Simulation summary

1. strontium yttrium ruthenium oxide Sr2YRuO6 (space group P21/c): r2SCAN mean linear CTE at room temperature 8.1 10⁻⁶/K, mean coefficient of linear thermal expansion from 300 to 1000 K 9.2 10⁻⁶/K, αL (full QHA, 300 K) 8.4 10⁻⁶/K, Grüneisen parameter γ at room temperature 1.45, thermal pressure coefficient γV at room temperature 3.6 MPa/K, ZPE-induced relative change in equilibrium volume 0.63 % of volume
2. Mg3HfZr (space group P63mc): r2SCAN principal EFG component Vzz at the Hf site 8.34 ×10²¹ V/m², hafnium electric field gradient (EFG) asymmetry parameter 0.00, Hf quadrupolar coupling magnitude 679 MHz, position of the highest-frequency peak in the hafnium NQR spectrum 146 MHz, principal EFG component Vzz at the Zr site -0.80 ×10²¹ V/m², zirconium electric field gradient (EFG) asymmetry parameter 0.00
3. Nb-Cr-Ir compound Nb2Cr3Ir (space group P63/mmc): r2SCAN Cr quadrupolar coupling magnitude 6.19 MHz, position of the highest-frequency peak in the chromium NQR spectrum 3.19 MHz
4. cesium gold fluoride Cs5Au3F (space group I4/mcm): r2SCAN mean atoms-in-molecules (AIM) basin volume for Cs 41.4 Å^3, mean atoms-in-molecules (AIM) basin volume for Au 48.0 Å^3, mean atoms-in-molecules (AIM) basin volume for F 20.3 Å^3
5. Gd-Lu-Ti-Ir compound GdLuTi4Ir4 (space group P4/nmm), 2 + 2 superlattice: HSE06 total magnetic moment per atom 0.88 μ_B/atom
6. Cu2(CH4N2S)(CN)2 (space group P21): r2SCAN mh* at 15° from [101] 4.1 mₑ, hole eff. mass (b direction) 5.7 mₑ, mh* at 21° from [10−1] 10 mₑ
7. SrLaSbTe (space group R3m), N on Te's site, in the growth that favours it most: r²SCAN+rVV10 with HSE06 band edges formation energy with the Fermi level at midgap 1.46 eV
8. Y5PdCu4 (space group P4/mmm): r2SCAN Fermi-level density of states 0.61 per eV per atom
9. Sr3P6O6N8 (space group P-3), electrons: r²SCAN + spin-orbit coupling thermopower S with 1e+18 carriers/cm³ at 600 K -564 μV K⁻¹, thermopower S with 1e+19 carriers/cm³ at 600 K -368 μV K⁻¹, thermopower S with 1e+20 carriers/cm³ at 600 K -193 μV K⁻¹, thermopower S with 1e+21 carriers/cm³ at 600 K -92 μV K⁻¹
10. Ba-Sr-In compound Ba4SrIn2 (space group R-3m): r2SCAN principal EFG component Vzz at the Sr site -0.42 ×10²¹ V/m², strontium electric field gradient (EFG) asymmetry parameter 0.00, Sr quadrupolar coupling magnitude 3.06 MHz, position of the highest-frequency peak in the strontium NQR spectrum 0.510 MHz, principal EFG component Vzz at the In site -1.39 ×10²¹ V/m², indium electric field gradient (EFG) asymmetry parameter 0.00
11. sodium aluminum phosphide Na3AlP2 (space group Ibam), (010) surface, Na-terminated, with P beneath: r2SCAN onset of empty surface states below the bulk CB edge 0.12 eV, mean of the two principal surface stresses (tension positive) 0.7 N/m
12. Y2Mg3Ga2 (space group C2/m): r2SCAN real part ε1 of the complex permittivity for 633 nm light -4.5, imaginary permittivity ε″ at 633 nm 18
13. Ca-Ni-Cu compound CaNiCu (space group Cm): r2SCAN real part ε1 of the complex permittivity for 633 nm light -5.1, imaginary permittivity ε″ at 633 nm 14
14. BaBi2Ru8O24 (space group Cm): r²SCAN+rVV10 interlayer slip barrier per unit area 1.53 meV Å⁻²
15. amorphous Zr-doped HfO2 (12 cation % Zr): r²SCAN+rVV10 (remark: a learned potential made the glass) average Z*(Hf) 5.02 e, average Z*(O) -2.52 e, average Z*(Zr) 5.22 e
16. Tl2GeS3 (space group P-1): r²SCAN+rVV10 bulk modulus B 22 GPa